We ran DFT-r2SCAN on HfCuSi2 [P4/nmm] and found that its energy below which phonons contribute half of the electrical resistivity at 77 K is 15 meV.

When ZrTiN [Pmmn] is calculated with DFT-r2SCAN, the energy below which phonons contribute half of the electrical resistivity at 77 K is 18 meV.

We ran DFT-r2SCAN on Heusler YCu2In [Fm-3m] and found that its energy below which phonons contribute half of the electrical resistivity at 77 K is 8.8 meV.

When ScAl3 [P63/mmc] is calculated with DFT-r2SCAN, the energy below which phonons contribute half of the electrical resistivity at 77 K is 22 meV.

When Sc2TiN3 [I4/mmm] is calculated with DFT-r2SCAN, the energy below which phonons contribute half of the electrical resistivity at 77 K is 19 meV.

When LaZn3Ge [Cmcm] is calculated with DFT-r2SCAN, the energy below which phonons contribute half of the electrical resistivity at 77 K is 10 meV.

We ran PBEsol + SOC on MoPd2Au [P4/mmm] and found that its energy below which phonons contribute half of the electrical resistivity at 77 K is 12 meV.

We ran PBEsol + SOC on IrTe2 [C2/m] and found that its energy below which phonons contribute half of the electrical resistivity at 77 K is 12 meV.

When SrMgIr2Si [P4/nmm] is calculated with DFT-r2SCAN, the energy below which phonons contribute half of the electrical resistivity at 77 K is 11 meV.

We ran DFT-r2SCAN on ordered Zr0.25Ti0.75N [Cmmm] and found that its energy below which phonons contribute half of the electrical resistivity at 77 K is 20 meV.

We ran DFT-PBEsol on YRh4Ge2 [Pnma] and found that its energy below which phonons contribute half of the electrical resistivity at 77 K is 12 meV.

When Nb2Sn [I4/mmm] is calculated with PBEsol + SOC, the energy below which phonons contribute half of the electrical resistivity at 77 K is 18 meV.